Computed values

Ac₂HAsO₂ [Imm2, orthorhombic]; r²SCAN; volume of the conventional unit cell 240.1 Å³; number of atoms in the cell 12